First-principles data

PET-OMat-S (machine-learned potential) gives orthorhombic perovskite SmScO₃ a unit cell volume of 259.3 Å³, a number of atoms in the cell of 20 and a volume per atom of 12.97 Å³.

r2SCAN gives ordered Mg₀.₂₅Cd₀.₂₅Zn₀.₅S (Amm2) a volume of the unit cell of 347.3 Å³, a number of atoms in the cell of 16 and a volume per atom of 21.71 Å³.

r2SCAN predicts that TlHSO₄ (P2₁/m) has a cell volume V (14 atoms) of 200.1 Å³.

HSE06+D3 predicts that NaHg₂GaTe₄ (I4̄2m) has a unit-cell volume of 524.3 Å³ and a number of formula units Z of 2.

PBEsol gives TiMo3CN3 (P3m1) a volume of the unit cell (Z = 1) of 78.49 Å³.

r2SCAN predicts that NbMn₂Co₄Si (P4/mmm) has a conventional cell volume (8 atoms) of 96.88 Å³.

HSE06 predicts that SrAl₃Si (I4mm) has a volume of the conventional unit cell (10 atoms) of 212.7 Å³ and a volume per atom of 21.27 Å³.

r2SCAN gives Sc₅In₇Sn₈ (P4/m) a unit cell volume of 472.4 Å³ and a number of atoms in the cell of 20.

r2SCAN+rVV10 gives (H₃O)HgF₃ (R3̄) a volume of the unit cell (hexagonal axes, 48 atoms) of 485.8 Å³.

optB88-vdW predicts that SnSSe (P2/m) has a cell volume V (Z = 2) of 151.2 Å³.

PET-OMat-S (machine-learned potential) predicts that NbRh (Pmma) has a conventional cell volume of 64.40 Å³ and a number of formula units Z of 2.

rev-vdW-DF2 gives InAsSe₃ (Cmc2₁) a volume of the unit cell of 497.6 Å³ and a number of atoms in the cell of 20.

r2SCAN predicts that La₄Ge₂N (I4/mmm) has a unit cell volume (Z = 2) of 388.4 Å³ and a volume per atom of 27.74 Å³.

r2SCAN+rVV10 gives NaPdPS₄ (I4/mcm) a volume of the unit cell (28 atoms) of 642.0 Å³.

LDA predicts that MoReS₃Se (P3m1) has a cell volume of 103.6 Å³, a number of atoms in the cell of 6 and a volume per atom of 17.27 Å³.

r2SCAN predicts that HfTi7Si8 (Pm) has a conventional cell volume of 240.5 Å³, a number of formula units Z of 1 and a volume per atom of 15.03 Å³.

PET-MAD-S 1.6 (machine-learned potential) gives imiterite (Ag₂HgS₂) (P2₁/c) a unit cell volume of 207.9 Å³, a number of formula units Z of 2 and a volume per atom of 20.79 Å³.

r2SCAN predicts that CaMg₂In₅ (I4/mmm) has a volume of the conventional unit cell (16 atoms) of 389.4 Å³ and a volume per atom of 24.34 Å³.

HSE06 predicts that olivine Cd₂GeO₄ has a unit cell volume of 386.7 Å³ and a number of atoms in the cell of 28.

r2SCAN gives CaTl₃ (Pm3̄m) a volume of the unit cell (4 atoms) of 112.1 Å³.

PBE gives D-type Er₂S₃ a unit cell volume of 700.5 Å³, a number of atoms in the cell of 30 and a volume per atom of 23.35 Å³.

PBEsol predicts that TiZrSi₄ (F222) has a unit-cell volume of 362.0 Å³ and a number of formula units Z of 4.

LDA gives Ir3Ga2Al (P4/mmm) a volume of the unit cell (6 atoms) of 80.74 Å³.

r2SCAN gives Sc4IrRh3Pt4Zn4 (P-43m) a conventional cell volume of 244.5 Å³ and a number of formula units Z of 1.